Computed values

Formula, Symmetry, Method, Elastic modulus C44 [GPa], Poisson's ratio (Voigt–Reuss–Hill average), Isotropic aggregate V_P [km s⁻¹], Aggregate shear-wave velocity V_S [km s⁻¹], Elastic-constant Debye temperature T_D [K]
MgPt, P-6m2, PET-OMAD-S (machine-learned potential), 50.46, 0.397, 3.687, 1.522, 203.8